Computed values

formula & space group & case & method & remark & result \\
\hline
La-Y-Mg-Cd compound LaYMg$_4$Cd$_2$ & P4/mmm & - & GGA-PBEsol & - & v$_t$ (polycrystal) 2.391 km s⁻¹; Debye characteristic temperature from elastic data 276.7 K \\
CaMo2O4 & Fd-3m & - & PBEsol+U & - & largest ω$_{LO}$ among the polar modes 617 1/cm \\
ordered Mg$_{0.5}$Zn$_{0.5}$Ga$_3$ & P4/mmm & - & WC & - & electronic DOS in a window of about ±0.2 eV centered on the Fermi energy 0.346 states/eV per atom \\
orthorhombic Gd$_3$NbO$_7$(010) on monoclinic TaON(100) & - & - & r2SCAN+rVV10 & - & work of separation 1.77 J m⁻²; shortest film–substrate distance 1.88 Å; interfacial dipole -0.189 eV \\
barium aluminum tin fluoride Ba$_2$AlSn$_2$F$_{11}$ & P3$_2$ & 119Sn Mössbauer spectrum & r2SCAN meta-GGA & - & ⟨δ⟩ relative to CaSnO$_3$ or SnO$_2$ 3.40 mm/s \\
tetragonal CoPt(001) on hexagonal PtSn(10-10) & - & - & r2SCAN+rVV10 & - & work of separation 2.74 J m⁻²; shortest film–substrate distance 2.61 Å; contact potential difference Φ(CoPt) − Φ(PtSn) 0.73 eV \\
La-Ga compound La$_5$Ga$_3$ & I4/mcm & - & r2SCAN meta-GGA & - & La 5d electron count per atom (filled states) 2.1; La 5d-band center vs. E$_F$ (occupied states) -1.39 eV; La 4f electron count per atom (filled states) 0.1; La 4f-band center vs. E$_F$ (occupied states) -0.86 eV; Ga 4s electron count per atom (filled states) 1.2; Ga 4s-band center vs. E$_F$ (occupied states) -5.72 eV \\
lanthanum ruthenium aluminum boride LaRu$_2$Al$_2$B & P4/mmm & - & r2SCAN meta-GGA & - & stiffness coefficient c$_{11}$ 338 GPa; stiffness coefficient c$_{12}$ 89.8 GPa; stiffness coefficient c$_{13}$ 51.4 GPa; stiffness coefficient c$_{33}$ 223 GPa; stiffness coefficient c$_{44}$ 79.2 GPa; stiffness coefficient c$_{66}$ 112 GPa \\
TiPTe & Immm & - & r2SCAN meta-GGA & - & Te 5p electron count per atom (filled states) 4.3; Te 5p-band center vs. E$_F$ (occupied states) -3.12 eV \\
barium zirconium niobium oxide BaZrNb$_2$O$_8$ & P-3m1 & - & r2SCAN meta-GGA & - & compression modulus 65 GPa \\
HgInPSe & Pmn2$_1$ & - & r2SCAN+rVV10 & - & modulus of rigidity 21 GPa; E 57 GPa \\
GeO2 & C2 & - & r2SCAN meta-GGA & signs depend on the cell's orientation & electro-optical coefficient r63 0.38 pm/V; electro-optical coefficient r52 0.20 pm/V \\
magnesium nickel cobalt oxide Mg$_{14}$NiCoO$_{16}$ & Pmmm & evaluated at temperature T = 300 K & r2SCAN+U & - & κ$_{lat}$ (a axis) 34 W m⁻¹ K⁻¹; LTC along the b-axis 36 W m⁻¹ K⁻¹; κ$_{ph}$ ∥ c 30 W m⁻¹ K⁻¹ \\
La-Mg-Zn compound La$_2$MgZn$_2$ & P4/mbm & - & r2SCAN meta-GGA & - & site-resolved magnetic moment (La) 0.17 μB; site-resolved magnetic moment (Mg) 0.05 μB; site-resolved magnetic moment (Zn) 0.05 μB \\
ordered Hg$_{0.2}$Mg$_{0.8}$Se$_{0.4}$Te$_{0.6}$ & R3m & -0.8% strain applied along the [11-20] axis & r2SCAN meta-GGA & - & c-axis length 54.53 Å; D$_{calc}$ 4.498 g/cm3; mean distance to the closest neighbouring atom 2.694 Å; shortest Hg–neighbor distance in the first coordination shell 2.680 Å; longest center-to-vertex distance in the Hg coordination polyhedron 2.796 Å; average transverse strain 0.264 % \\
Sr-Ca-Ag compound SrCa$_2$Ag & P4mm & - & r2SCAN+SOC & - & electronic DOS in a window of about ±0.2 eV centered on the Fermi energy 0.930 states/eV per atom; average v$_F$ 3.688 10⁵ m/s \\
cesium potassium plutonium oxide Cs$_4$KPu$_3$O$_{12}$ & I4/m & - & r2SCAN+U & - & formation enthalpy -2.42 eV atom⁻¹ \\
Ag$_3$VSeS$_3$ & R3m & - & r2SCAN and r2SCAN+rVV10 & signs depend on the cell's orientation & electro-optical coefficient r33 1.30 pm/V; electro-optical coefficient r13 0.27 pm/V; electro-optical coefficient r22 -0.25 pm/V; electro-optical coefficient r51 0.01 pm/V \\
tin vanadium sulfide SnV$_4$S$_8$ & F-43m & - & r2SCAN+U and PBEsol+U & - & stiffness coefficient c$_{44}$ 41.0 GPa; stiffness coefficient c$_{55}$ 39.3 GPa; stiffness coefficient c$_{66}$ 46.3 GPa; stiffness coefficient c$_{15}$ -0.8 GPa; stiffness coefficient c$_{25}$ 1.1 GPa; stiffness coefficient c$_{35}$ -1.0 GPa \\
ordered Rb$_{1.5}$Na$_{0.5}$TlCl$_3$ & C2/m & - & r2SCAN+rVV10 & - & Rb 4p electron count per atom (filled states) 6.0; centre of gravity of the occupied Rb 4p states with respect to the top of the valence band -9.26 eV; Tl 6s electron count per atom (filled states) 1.9; centre of gravity of the occupied Tl 6s states with respect to the top of the valence band -2.94 eV; Tl 6p electron count per atom (filled states) 0.8; Cl 3p electron count per atom (filled states) 5.7 \\
copper magnesium tin telluride Cu$_2$MgSnTe$_4$ & I-4 & neodymium at the copper position, on the 2c site with fractional coordinates (0, 0.5, 0.25) & r2SCAN+rVV10 with HSE06 band edges & further charges may be stable & ZPL (h⁺ capture at q = +1) 0.36 eV; structural relaxation energy after a defect of charge +1 captures a hole 0.23 eV; average phonon energy ⟨ħω⟩ for hole trapping at a defect of charge +1 10 meV; lower-bound estimate of the Huang–Rhys parameter S for hole trapping in charge state +1 23.6; classical hole capture barrier from the configuration coordinate diagram (initial charge +1) 0.02 eV \\
SrPb$_4$SeS$_4$ & Imm2 & - & r2SCAN meta-GGA & - & mean electronic dielectric constant ε$_∞$ 11.15; long-wavelength index of refraction (isotropic average) 3.339 \\
LaPdHg & P-62m & - & PBEsol with spin–orbit coupling & - & rms electron speed at E$_F$ 0.36 ×10⁶ m/s; Allen–Dynes logarithmically averaged phonon energy 9.1 meV; Allen–Dynes root-mean-square phonon frequency ω$_2$ 11 meV; EPC constant λ × second moment of the phonon energy ⟨ω²⟩ 51 meV²; phonon energy ħω where cumulative λ(ω) reaches λ/2 9.9 meV; energy of the highest-frequency phonon mode 19 meV \\
gadolinium oxide GdO$_2$ & C2/m & - & r2SCAN shifted to the HSE06 gap & - & refractive index n for 589 nm light polarised at 42° to the c axis 1.96; index of refraction for b-polarized light (589 nm) 1.96; principal refractive index at 589 nm (34° from a) 2.09 \\
amorphous As–Se (16 at.% As and 84 at.% Se) & - & - & r2SCAN+rVV10 & a learned potential made the glass; this method failed its lab check; its conductivities tend to be low & κ$_{AF}$(600 K) 0.143 W m⁻¹ K⁻¹ \\
Al2SnO5 & Cmcm & - & r2SCAN meta-GGA & - & energy above the hull (EAH) 98 meV per atom; cohesive energy 5.75 eV atom⁻¹; D$_{calc}$ 4.79 g/cm3; formation energy with SOC -2.668 eV atom⁻¹ \\
actinium scandium plutonium oxide AcScPuO$_6$ & P-31c & - & r2SCAN meta-GGA & - & m$_h$ (∥ ab) 11 m_0; c-axis hole effective mass 11 m_0 \\
YCuSe2 & Pnma & - & GGA-PBEsol & doubtful & mean electronic dielectric constant ε$_∞$ 9.858; Tr(κ$_L$)/3 at 300 K 1.450 W m⁻¹ K⁻¹; average lattice thermal conductivity of the isotopically pure crystal at 300 K 1.455 W m⁻¹ K⁻¹; long-wavelength index of refraction (isotropic average) 3.140 \\
Fr2TeCl6 & Fm-3m & - & MGGAC & - & average electron effective mass 0.86 m_0 \\
AuSbTe & C2/c & - & r2SCAN+rVV10 & - & r.m.s. amplitude of vibration of gold parallel to the a axis at 298 K 0.110 Å; root mean square displacement (RMSD) of Au along the crystallographic b axis at 298 K 0.119 Å; root mean square atomic displacement (Au, ∥ c, 298 K) 0.102 Å; r.m.s. amplitude of vibration of antimony parallel to the a axis at 298 K 0.109 Å; root mean square displacement (RMSD) of Sb along the crystallographic b axis at 298 K 0.108 Å; root mean square atomic displacement (Sb, ∥ c, 298 K) 0.103 Å \\
orthorhombic silicon(IV) sulfide & - & - & r2SCAN+rVV10 & - & compression modulus 17 GPa \\
sodium europium copper fluoride NaEuCu$_2$F$_8$ & I422 & - & r2SCAN+U & - & net spin moment 0.67 μB per atom \\